Computed values

| Formula | Symmetry | Functional | Bulk modulus B [GPa] |
|---|---|---|---|
| Pt5Cu | No. 12 | DFT (PBEsol) | 268 |